Calculations on SnGe<sub>3</sub>O<sub>6</sub> (R3) with r²SCAN+rVV10 yield a density of 5.077 g/cm^3, an average nearest-neighbor distance ⟨d<sub>NN</sub>⟩ of 1.936 angstrom, an a-axis lattice constant of 5.042 angstrom, a length of lattice vector c of 19.28 angstrom, an average bond length from Sn to its 3 closest atoms of 2.050 angstrom and an average bond length from Ge to its 3 closest atoms of 1.954 angstrom. With PBEsol, we obtain for the (100) surface plane of TaNb<sub>3</sub>C<sub>2</sub> (Pmn2<sub>1</sub>) (film thickness 4.6 Å) a work function φ of 3.7 eV.